First-principles data

Task: estimate the PBEsol+D3(BJ) result for Br4 Si1 (space group No. 217) (pressure: 0.5 GPa).
Answer: mean electron mass 1.46 m_e

Q: What does MGGAC give for Ca1 Mg2 O8 P2 (space group No. 148)?
A: The mean electron mass is 0.44 m_e.

Task: estimate the r²SCAN+U result for Ba1 Co1 O5 Y2 (space group No. 62).
Answer: mean electron mass 2.60 m_e

Q: What does r2SCAN give for Sc2S3 (space group R-3c)?
A: The mean electron mass is 1.40 m_e.

Q: What does vdW-DF2 give for half-Heusler ZrPdGe?
A: The mean electron mass is 0.75 m_e.

Q: What does r²SCAN+rVV10 give for Ba1 Mn1 Se2 (space group No. 14)?
A: The mean electron mass is 5.40 m_e.

Q: What does r2SCAN give for Am1 Ba6 Cl2 F12 (space group No. 174)?
A: The mean electron mass is 0.62 m_e.

Q: What does revTPSS give for O2 Ti1 (space group No. 62)?
A: The mean electron mass is 3.56 m_e.
As measured, O2 Ti1 (anatase, I41/amd) has an electron mass of 1 m_e (single crystal).

Task: estimate the r²SCAN+U result for Ba2 Mo1 Nd1 O6 (space group No. 12).
Answer: mean electron mass 0.94 m_e

Task: estimate the r2SCAN result for I2 O6 Se2 Sr3 (space group No. 5).
Answer: mean electron mass 2.70 m_e

Q: What does PBEsol+D3 give for F3 P1 (space group No. 40) (biaxially strained by +0.75% in the (100) plane)?
A: The mean electron mass is 1.74 m_e.

Task: estimate the r2SCAN result for Ge1 O6 Sr2 Ti1 (space group No. 225).
Answer: mean electron mass 2.30 m_e

Q: What does r²SCAN+rVV10 give for Ba1 Sr2 Te3 (space group No. 71)?
A: The mean electron mass is 0.37 m_e.

Task: estimate the PBEsol result for Cd2 Se3 Te1 Zn2 (space group No. 5) (biaxially strained by +0.5% in the (001) plane).
Answer: mean electron mass 0.06 m_e

Task: estimate the r²SCAN+U result for FeAl2O4 (space group I41/amd).
Answer: mean electron mass 1.10 m_e

Task: estimate the r2SCAN result for Ba1 Bi1 H1 Zn1 (space group No. 156).
Answer: mean electron mass 0.06 m_e

Q: What does PBEsol give for Cd2 Mg1 Se4 Zn1 (space group No. 8)?
A: The mean electron mass is 0.10 m_e.

Task: estimate the r2SCAN result for C1 N2 Zn1 (space group No. 166).
Answer: mean electron mass 0.67 m_e

Task: estimate the r²SCAN+rVV10 result for Cl7 I1 Nb3 (space group No. 156).
Answer: mean electron mass 6.70 m_e

Task: estimate the mTASK result for K6 O1 S2 (space group No. 164).
Answer: mean electron mass 0.62 m_e

Task: estimate the r²SCAN+D3(BJ) result for C18H10Te2 (space group P21/c).
Answer: mean electron mass 3.49 m_e

Q: What does LDA give for Ag1 F6 Rb1 (space group No. 166) (remark: doubtful)?
A: The mean electron mass is 3.31 m_e.

Q: What does r²SCAN+rVV10 give for K1 Ra1 S4 Ta1 (space group No. 11)?
A: The mean electron mass is 1.30 m_e.

Q: What does LDA+U give for C10H24Cu2N4O8 (space group No. 2) (remark: not the ground state; doubtful)?
A: The mean electron mass is 4.68 m_e.

Q: What does optB88-vdW give for alpha-WO3 (space group No. 130) (+2.4% [100] uniaxial strain)?
A: The mean electron mass is 0.23 m_e.
As measured, unstrained WO3 (P21/c) has an electron mass of 0.9 m_e (298 K, approximate value).

Task: estimate the r2SCAN result for Ga1 O6 Rh1 Ta1 (space group No. 102).
Answer: mean electron mass 5.60 m_e

Task: estimate the r²SCAN+rVV10 result for C6H18Cl2N2O2Zn (space group No. 4).
Answer: mean electron mass 0.62 m_e

Task: estimate the r2SCAN result for B1 Cu1 S1 Se1 (space group No. 24) (remark: doubtful: two programs disagree under PBEsol).
Answer: mean electron mass 0.42 m_e

Q: What does GLLB-SC give for Ag1 F2 H1 (space group No. 194) (remark: doubtful: the differences between the cells may be largely numerical noise or rounding)?
A: The mean electron mass is 0.67 m_e.

Q: What does r2SCAN give for Ag1 Bi1 Mo4 O14 (space group No. 79)?
A: The mean electron mass is 4.10 m_e.

Q: What does r²SCAN+rVV10 give for 6H-CdI2 (space group P3m1)?
A: The mean electron mass is 0.56 m_e.

Task: estimate the optPBE-vdW result for Ge7 S3 Se4 (space group No. 160).
Answer: mean electron mass 0.16 m_e